Simulation summary

Q: What does r2SCAN+rVV10 with HSE06 band edges give for an iron(110) contact to WSSe monolayer (S side down) (remark: this method failed a lab check: a barrier's change between two contacts, against spectra)?
A: The electron barrier is 0.641 eV and the hole barrier is 1.29 eV.